Calculated properties

Crystal  Symmetry  Method  Mean distance from the Mn site to its 12 nearest neighbours [Å]
Mn2Co2Ni5  C2/m  DFT (PBEsol)  2.485